| crystal | space group | case | functional | remark | result |
|---|---|---|---|---|---|
| BeZnSi₂P₄ | I4̄, No. 82 | antisite Si on the Be sublattice | r²SCAN with HSE06 band edges | further charges may be stable | zero-phonon line (ZPL) for hole capture at q = +1 1.40 eV; relaxation energy E_rel (hole capture, initial charge +1) 0.25 eV; avg. phonon energy (h⁺ capture at q = +1) 43 meV; lower-bound estimate of the Huang–Rhys parameter S for hole trapping in charge state +1 5.7; classical barrier ΔEb for non-radiative hole capture in the +1 charge state 1.34 eV; vertical emission energy for radiative hole capture by the +1 state 1.15 eV |
| α-Sr₃(PO₄)₂ | - | F incorporated on the O sublattice, site 6c at 0 0 0.33 | DD-RSH-CAM | further charges may be stable | (+1/−1) thermodynamic transition level above the valence band edge 6.62 eV; (+1/−1) thermodynamic transition level below the conduction band edge 2.96 eV |
| Ag₈Cu(001) surface | P1̄, No. 2 | 18.3 Å film | DFT (PBEsol) | - | electron work function 4.23 eV |
| Zn3WN4 | Pmn21 | (010) surface | HSE06, as a correction to r²SCAN+rVV10 | - | surface IP (HSE06) 6.19 eV; depth of the HSE06 conduction band edge below the vacuum level at the most stable surface 2.32 eV |
| hexagonal CaP (101̄0) with a cubic CoAl (110) overlayer | - | - | r²SCAN+rVV10 | - | minimum interfacial distance 2.28 angstrom; interface dipole Δ 2.33 eV |
| SnSi₂P₃ | P1, No. 1 | - | HSE06+D3(BJ) | - | calculated E_gap 0.83 eV |
| La2S3 | Pnma | - | r²SCAN+rVV10 | - | bulk modulus B0 75 GPa |
| Bi₂Si₂O₇ | C2/m, No. 12 | O self-interstitial, in the growth that favours it most | r²SCAN with HSE06 band edges | - | defect formation energy at the valence band maximum (q = +2) 2.88 eV; defect formation energy at the valence band maximum (q = +1) 1.91 eV; defect formation energy at the valence band maximum (q = 0) 2.27 eV; defect formation energy at the valence band maximum (q = -1) 3.53 eV; defect formation energy at the valence band maximum (q = -2) 4.80 eV |
| Rb2ThSnS4 | P2/m | neutral Th interstitial, 32-atom cell | AK13 | - | calculated largest energy gap near the Fermi level 1.237 eV; calculated occupied-unoccupied gap 1.237 eV |
| Ca₂ZrTiGe₂O₁₀ | P1̄, No. 2 | - | DFT (r2SCAN) | - | volume per atom 12.6 Å3/atom |
| KPbIrH₆ | P3m1, No. 156 | - | DFT (PBEsol) | - | polycrystalline shear modulus in the Voigt-Reuss-Hill approximation 9.32 GPa; Young's modulus E in the Hill approximation 23.97 GPa; second-order elastic constant C11 56.40 GPa; second-order elastic constant C12 20.49 GPa; second-order elastic constant C13 6.49 GPa |
| Na₄NpO₄(OH)₃·2H₂O | P1̄, No. 2 | - | r²SCAN shifted to the HSE06 gap | - | n(0) 1.65; ε_inf 2.71; n at 589 nm 1.67; optical birefringence (λ → ∞) 0.154; birefringence value (Δn) at λ = 589 nm 0.168; νd 30 |
| ZrCo₂GaAl₄ | I4/mmm, No. 139 | - | DFT (r2SCAN) | - | free-carrier plasma frequency 3.21 eV; root-mean-square Fermi velocity 3.98 ×10⁵ m/s; bulk resistivity × electron mean free path 20.1 ×10⁻¹⁶ Ω m²; lowest Drude plasma frequency 1.97 eV; max. plasma freq. 3.67 eV; resistivity scaling figure of merit ρλ for the best axis 15.5 ×10⁻¹⁶ Ω m² |
| tetragonal CdZnTe₂ (100) [zincblende (110)] with a cubic Mg₂Ge (110) overlayer | - | - | r²SCAN+rVV10 | - | W_sep 1.24 J/m²; minimum interfacial distance 2.63 angstrom; interface dipole Δ -0.321 eV |
| Ni6AlSi | P4/mmm | - | r²SCAN+DMFT at 600 K with a fixed double counting | - | share of the density of states projected onto magnetic ions at the poorer gap edge in dynamical mean-field theory (0 if there is no gap or a wide band sets it) 0.00 % |
| NaBiGe₂Cl₈ | P1̄, No. 2 | - | r²SCAN+rVV10 shifted to the HSE06 gap | - | energy at which direct absorption first reaches 1 per micrometre 3.70 eV; calculated energy difference ΔE (absorption onset minus band gap) 0.30 eV; energy at which direct absorption first reaches 10 per micrometre 3.75 eV; coefficient of direct absorption for 589 nm light 0.00 per μm; photovoltaic efficiency limit of a 0.5 μm film from direct optical transitions 0.5 % |
| K₂CuIrH₆ | P3̄m1, No. 164 | +1% biaxial strain in the (0001) plane, other dimensions held | vdW-DF-cx | - | calculated Eg (direct) 1.937 eV |
| C₂₂H₁₄N₂ | P2₁/c, No. 14 | - | rVV10 | doubtful | directional harmonic mean hole mass ⟨1/mh*⟩⁻¹ 2.339 m0 |
| Ca₂BiCrO₆ | Cmc2₁, No. 36 | at 300 K | r²SCAN+U | - | CV per unit volume 2.26 MJ/(m³ K) |
| Sr₂CaMoO₆ | P2₁/c, No. 14 | K incorporated on the Sr sublattice, 1 in 8 | hybrid DFT (HSE06) | - | calculated occupied-unoccupied gap 2.164 eV; net spin magnetisation per cell 1 μ_B; maximum spin magnetic moment on a single atom 0.624 μ_B |
| BaRhAl4 | Pmma | - | DFT (r2SCAN) | - | free-carrier plasma frequency 3.43 eV; root-mean-square Fermi velocity 5.54 ×10⁵ m/s; bulk resistivity × electron mean free path 24.4 ×10⁻¹⁶ Ω m²; lowest Drude plasma frequency 2.93 eV; max. plasma freq. 4.05 eV; resistivity scaling figure of merit ρλ for the best axis 18.8 ×10⁻¹⁶ Ω m² |
| ZrPd₂O₆ | P3̄1m, No. 162 | - | DFT (PBEsol) | - | second-order elastic constant C33 224.7 GPa; second-order elastic constant C44 127.0 GPa; νH 0.320; polycrystalline longitudinal sound velocity 7.074 km/s; speed of sound (shear waves, polycrystal) 3.639 km/s; Debye temperature derived from elastic moduli 541.6 K |
| Ni₃PaO₆ | R3, No. 146 | - | r²SCAN+U | - | Ni 3d electron count per atom (filled states) 8.1; barycentre of the filled part of the Ni 3d band referenced to the valence band edge Ev -3.15 eV; Pa 6d electron count per atom (filled states) 1.6; barycentre of the filled part of the Pa 6d band referenced to the valence band edge Ev -4.30 eV; Pa 5f electron count per atom (filled states) 1.5; barycentre of the filled part of the Pa 5f band referenced to the valence band edge Ev -2.40 eV |
| MnInSi | Pnma, No. 62 | - | DFT (r2SCAN) | - | volume per atom 17.7 Å3/atom |
| devitrite (Na₂Ca₃Si₆O₁₆) | - | Al incorporated on the Si sublattice, site 2i at 0.11 0.9 0.86 | hybrid DFT (HSE06) | further charges may be stable | acceptor ionization energy (0/−1) 1.12 eV; (0/−1) thermodynamic transition level below the conduction band edge 4.96 eV |
| Y₆GaSi₂ | Immm, No. 71 | - | DFT (r2SCAN) | - | average Bader charge of Y 1.09 e; average Bader charge of Ga -2.50 e; average Bader charge of Si -2.02 e |
| Al8GaSi | P1 | - | hybrid DFT (HSE06) | - | average DOS within approximately ±0.2 eV of the Fermi level 0.353 states/eV per atom |
| BiInTe | Pnma | - | r²SCAN+rVV10 | - | pressure dependence ∂νi/∂P of the highest-frequency vibration 3.6 cm-1/GPa; mode Grüneisen parameter γ of the highest optical phonon 0.43; lowest mode Grüneisen parameter γi, excluding modes below 50 cm-1 -0.5; incompressibility 21 GPa |
| W₃Ru₃AgAl | Pmm2, No. 25 | - | DFT (r2SCAN) | - | volume per atom 15.0 Å3/atom |
| Hg₄SSeTe₂ | Amm2, No. 38 | - | OFR2 | - | formation energy -0.17 eV per atom |
| RuBr2Cl2 | Cmmm | - | r²SCAN+rVV10 | - | E_hull 0.0 meV atom⁻¹; atomization energy per atom 3.04 eV per atom; ρ 4.40 g/cc |
| La₂ScPd₉ | P4/mmm, No. 123 | - | DFT (r2SCAN) | - | average Bader charge of La 1.46 e; average Bader charge of Sc 1.67 e; average Bader charge of Pd -0.51 e |